DFT results

SrGeIrO5 [C2/c]; DFT-HSE06; maximum absolute local magnetic moment on Ir (atomic-sphere integration): 0.11 Bohr magnetons
Ba3CoPu2O9 [P-3m1]; DFT-HSE06 (remark: HSE06's gap comes out well under the semilocal one, so its electrons may have settled in another state); maximum absolute local magnetic moment on Pu (atomic-sphere integration): 2.89 Bohr magnetons; maximum absolute local magnetic moment on Co (atomic-sphere integration): 2.61 Bohr magnetons
V6O5F19 [P1]; DFT-HSE06; maximum absolute local magnetic moment on V (atomic-sphere integration): 0.74 Bohr magnetons
AgPd4O8 [C2/m]; DFT-HSE06; maximum absolute local magnetic moment on Pd (atomic-sphere integration): 0.55 Bohr magnetons; maximum absolute local magnetic moment on O (atomic-sphere integration): 0.17 Bohr magnetons